Task: estimate the DFT (r2SCAN) result for EuIrSi3 (space group I4mm).
Answer: phonon contribution to the Helmholtz free energy (T = 50 K) 39 meV atom⁻¹, phonon contribution to the Helmholtz free energy (T = 100 K) 36 meV atom⁻¹, phonon contribution to the Helmholtz free energy (T = 200 K) 21 meV atom⁻¹, phonon contribution to the Helmholtz free energy (T = 298 K) -5 meV atom⁻¹, phonon contribution to the Helmholtz free energy (T = 600 K) -125 meV atom⁻¹ and phonon contribution to the Helmholtz free energy (T = 1000 K) -342 meV atom⁻¹

Q: What does r2SCAN+rVV10 give for CaZn2Sb2 (space group P-3m1)?
A: The phonon contribution to the Helmholtz free energy (T = 50 K) is 22 meV atom⁻¹, the phonon contribution to the Helmholtz free energy (T = 100 K) is 16 meV atom⁻¹, the phonon contribution to the Helmholtz free energy (T = 200 K) is -10 meV atom⁻¹, the phonon contribution to the Helmholtz free energy (T = 298 K) is -47 meV atom⁻¹, the phonon contribution to the Helmholtz free energy (T = 600 K) is -205 meV atom⁻¹ and the phonon contribution to the Helmholtz free energy (T = 1000 K) is -474 meV atom⁻¹.

Task: estimate the r2SCAN+rVV10 result for Ba2MgSnS5 (space group Cmc21).
Answer: phonon contribution to the Helmholtz free energy (T = 50 K) 32 meV atom⁻¹, phonon contribution to the Helmholtz free energy (T = 100 K) 28 meV atom⁻¹, phonon contribution to the Helmholtz free energy (T = 200 K) 8 meV atom⁻¹, phonon contribution to the Helmholtz free energy (T = 298 K) -22 meV atom⁻¹, phonon contribution to the Helmholtz free energy (T = 600 K) -158 meV atom⁻¹ and phonon contribution to the Helmholtz free energy (T = 1000 K) -397 meV atom⁻¹

Task: estimate the DFT (r2SCAN) result for Zn3BeO4 (space group Pmn21).
Answer: phonon contribution to the Helmholtz free energy (T = 50 K) 72 meV atom⁻¹, phonon contribution to the Helmholtz free energy (T = 100 K) 71 meV atom⁻¹, phonon contribution to the Helmholtz free energy (T = 200 K) 62 meV atom⁻¹, phonon contribution to the Helmholtz free energy (T = 298 K) 47 meV atom⁻¹, phonon contribution to the Helmholtz free energy (T = 600 K) -34 meV atom⁻¹ and phonon contribution to the Helmholtz free energy (T = 1000 K) -196 meV atom⁻¹

Task: estimate the r2SCAN+rVV10 result for Cs3Er2I9 (space group P63/mmc).
Answer: phonon contribution to the Helmholtz free energy (T = 50 K) 9 meV atom⁻¹, phonon contribution to the Helmholtz free energy (T = 100 K) -5 meV atom⁻¹, phonon contribution to the Helmholtz free energy (T = 200 K) -47 meV atom⁻¹, phonon contribution to the Helmholtz free energy (T = 298 K) -101 meV atom⁻¹, phonon contribution to the Helmholtz free energy (T = 600 K) -313 meV atom⁻¹ and phonon contribution to the Helmholtz free energy (T = 1000 K) -655 meV atom⁻¹

Task: estimate the r2SCAN+rVV10 result for Cu2HgSnTe4 (space group I-42m).
Answer: phonon contribution to the Helmholtz free energy (T = 50 K) 19 meV atom⁻¹, phonon contribution to the Helmholtz free energy (T = 100 K) 11 meV atom⁻¹, phonon contribution to the Helmholtz free energy (T = 200 K) -18 meV atom⁻¹, phonon contribution to the Helmholtz free energy (T = 298 K) -60 meV atom⁻¹, phonon contribution to the Helmholtz free energy (T = 600 K) -230 meV atom⁻¹ and phonon contribution to the Helmholtz free energy (T = 1000 K) -516 meV atom⁻¹

Q: What does DFT (r2SCAN) give for BaSr(CO3)2 (space group C2/c)?
A: The phonon contribution to the Helmholtz free energy (T = 50 K) is 95 meV atom⁻¹, the phonon contribution to the Helmholtz free energy (T = 100 K) is 93 meV atom⁻¹, the phonon contribution to the Helmholtz free energy (T = 200 K) is 81 meV atom⁻¹, the phonon contribution to the Helmholtz free energy (T = 298 K) is 62 meV atom⁻¹, the phonon contribution to the Helmholtz free energy (T = 600 K) is -28 meV atom⁻¹ and the phonon contribution to the Helmholtz free energy (T = 1000 K) is -196 meV atom⁻¹.

Q: What does DFT (r2SCAN) give for Zr2Co2In (space group P4/mbm)?
A: The phonon contribution to the Helmholtz free energy (T = 50 K) is 29 meV atom⁻¹, the phonon contribution to the Helmholtz free energy (T = 100 K) is 25 meV atom⁻¹, the phonon contribution to the Helmholtz free energy (T = 200 K) is 6 meV atom⁻¹, the phonon contribution to the Helmholtz free energy (T = 298 K) is -24 meV atom⁻¹, the phonon contribution to the Helmholtz free energy (T = 600 K) is -160 meV atom⁻¹ and the phonon contribution to the Helmholtz free energy (T = 1000 K) is -401 meV atom⁻¹.

Q: What does r2SCAN+rVV10 give for RbSmTe2 (space group R-3m)?
A: The phonon contribution to the Helmholtz free energy (T = 50 K) is 15 meV atom⁻¹, the phonon contribution to the Helmholtz free energy (T = 100 K) is 7 meV atom⁻¹, the phonon contribution to the Helmholtz free energy (T = 200 K) is -25 meV atom⁻¹, the phonon contribution to the Helmholtz free energy (T = 298 K) is -69 meV atom⁻¹, the phonon contribution to the Helmholtz free energy (T = 600 K) is -249 meV atom⁻¹ and the phonon contribution to the Helmholtz free energy (T = 1000 K) is -548 meV atom⁻¹.

Task: estimate the r2SCAN+rVV10 result for Sr4SnSe5 (space group I4).
Answer: phonon contribution to the Helmholtz free energy (T = 50 K) 20 meV atom⁻¹, phonon contribution to the Helmholtz free energy (T = 100 K) 14 meV atom⁻¹, phonon contribution to the Helmholtz free energy (T = 200 K) -12 meV atom⁻¹, phonon contribution to the Helmholtz free energy (T = 298 K) -50 meV atom⁻¹, phonon contribution to the Helmholtz free energy (T = 600 K) -211 meV atom⁻¹ and phonon contribution to the Helmholtz free energy (T = 1000 K) -485 meV atom⁻¹

Task: estimate the r2SCAN+U result for AgCrF4 (space group P21/c).
Answer: phonon contribution to the Helmholtz free energy (T = 50 K) 49 meV atom⁻¹, phonon contribution to the Helmholtz free energy (T = 100 K) 46 meV atom⁻¹, phonon contribution to the Helmholtz free energy (T = 200 K) 30 meV atom⁻¹, phonon contribution to the Helmholtz free energy (T = 298 K) 5 meV atom⁻¹, phonon contribution to the Helmholtz free energy (T = 600 K) -109 meV atom⁻¹ and phonon contribution to the Helmholtz free energy (T = 1000 K) -318 meV atom⁻¹

Q: What does DFT (r2SCAN) give for BaSn(PO4)2 (space group P-3)?
A: The phonon contribution to the Helmholtz free energy (T = 50 K) is 87 meV atom⁻¹, the phonon contribution to the Helmholtz free energy (T = 100 K) is 85 meV atom⁻¹, the phonon contribution to the Helmholtz free energy (T = 200 K) is 76 meV atom⁻¹, the phonon contribution to the Helmholtz free energy (T = 298 K) is 60 meV atom⁻¹, the phonon contribution to the Helmholtz free energy (T = 600 K) is -21 meV atom⁻¹ and the phonon contribution to the Helmholtz free energy (T = 1000 K) is -181 meV atom⁻¹.

Task: estimate the DFT (r2SCAN) result for Heusler Fe2TiSn (space group Fm-3m).
Answer: phonon contribution to the Helmholtz free energy (T = 50 K) 35 meV atom⁻¹, phonon contribution to the Helmholtz free energy (T = 100 K) 33 meV atom⁻¹, phonon contribution to the Helmholtz free energy (T = 200 K) 18 meV atom⁻¹, phonon contribution to the Helmholtz free energy (T = 298 K) -8 meV atom⁻¹, phonon contribution to the Helmholtz free energy (T = 600 K) -128 meV atom⁻¹ and phonon contribution to the Helmholtz free energy (T = 1000 K) -348 meV atom⁻¹

Task: estimate the r2SCAN+U result for VOF (space group P21).
Answer: phonon contribution to the Helmholtz free energy (T = 50 K) 66 meV atom⁻¹, phonon contribution to the Helmholtz free energy (T = 100 K) 65 meV atom⁻¹, phonon contribution to the Helmholtz free energy (T = 200 K) 58 meV atom⁻¹, phonon contribution to the Helmholtz free energy (T = 298 K) 44 meV atom⁻¹, phonon contribution to the Helmholtz free energy (T = 600 K) -37 meV atom⁻¹ and phonon contribution to the Helmholtz free energy (T = 1000 K) -199 meV atom⁻¹

Q: What does r2SCAN+rVV10 give for In2Se5 (space group I4/m)?
A: The phonon contribution to the Helmholtz free energy (T = 50 K) is 23 meV atom⁻¹, the phonon contribution to the Helmholtz free energy (T = 100 K) is 17 meV atom⁻¹, the phonon contribution to the Helmholtz free energy (T = 200 K) is -9 meV atom⁻¹, the phonon contribution to the Helmholtz free energy (T = 298 K) is -47 meV atom⁻¹, the phonon contribution to the Helmholtz free energy (T = 600 K) is -204 meV atom⁻¹ and the phonon contribution to the Helmholtz free energy (T = 1000 K) is -474 meV atom⁻¹.

Task: estimate the DFT (r2SCAN) result for LiSrC3O3N3 (space group C2/c).
Answer: phonon contribution to the Helmholtz free energy (T = 50 K) 121 meV atom⁻¹, phonon contribution to the Helmholtz free energy (T = 100 K) 120 meV atom⁻¹, phonon contribution to the Helmholtz free energy (T = 200 K) 113 meV atom⁻¹, phonon contribution to the Helmholtz free energy (T = 298 K) 101 meV atom⁻¹, phonon contribution to the Helmholtz free energy (T = 600 K) 38 meV atom⁻¹ and phonon contribution to the Helmholtz free energy (T = 1000 K) -93 meV atom⁻¹